{"compound": "IrSCl", "space_group": "P6₃mc", "method": "HSE06 with spin-orbit coupling where it matters, at 300 K", "density-of-states mass of the holes in HSE06 [mₑ]": 2.96}
{"compound": "zinc-blende gallium(III) nitride", "space_group": "F-43m", "method": "HSE06 with spin-orbit coupling where it matters, at 300 K", "density-of-states mass of the holes in HSE06 [mₑ]": 2.42}